At the r2SCAN and r2SCAN+rVV10 level, Mo₃Se₂S₄ (space group P3m1) (remark: signs depend on the cell's orientation) shows a linear EO (Pockels) coefficient r33 of 1.21 pm/V, a linear EO (Pockels) coefficient r51 of -0.23 pm/V, a linear EO (Pockels) coefficient r13 of -0.07 pm/V and a linear EO (Pockels) coefficient r22 of -0.01 pm/V.
According to r2SCAN with spin–orbit coupling, p-type carriers in barium hafnium oxide (Ba₃Hf₂O₇) (space group I4/mmm) has a S at carrier concentration 1e+18 cm⁻³ and T = 300 K of 734 μV K⁻¹, a S at carrier concentration 1e+19 cm⁻³ and T = 300 K of 536 μV K⁻¹, a S at carrier concentration 1e+20 cm⁻³ and T = 300 K of 340 μV K⁻¹ and a S at carrier concentration 1e+21 cm⁻³ and T = 300 K of 160 μV K⁻¹.